1. Ta4NiP (space group Cccm): DFT (r2SCAN) volume of the unit cell 370.1 Å³, number of atoms in the cell 24, volume per atom 15.42 Å³
2. BaAuAgSnGe (space group C2): DFT (PBEsol) conventional cell volume (10 atoms) 239.5 Å³
3. ScPtGa (space group P-6m2): PET-MAD-S 1.6 (machine-learned potential) unit cell volume (3 atoms) 51.46 Å³
4. ordered MgZr0.5Ti0.5N2 (space group P2/m): DFT (PBEsol) cell volume 84.17 Å³, number of atoms in the cell 8
5. vacancy-ordered double perovskite Rb2PtBr6 (space group Fm-3m): DFT (PBE) unit cell volume 1245 Å³, number of formula units Z 4
6. CsCe2Te6 (space group Amm2): r2SCAN+rVV10 unit-cell volume 675.9 Å³, number of formula units Z 2
7. InAl3P2Sb2 (space group Cm): SCAN+rVV10 volume of the conventional unit cell 410.2 Å³, number of formula units Z 2
8. RbPBr6 (space group C2/m): DFT (LDA) (remark: doubtful: it relaxed to a cell whose proportions differ from the given one's by over 8%) unit-cell volume (Z = 2) 488.7 Å³